First-principles data

Task: estimate the DFT (LDA) result for cubic Nb2RuCu (space group Fm-3m, No. 225).
Answer: cell volume per atom 15.0 A^3/atom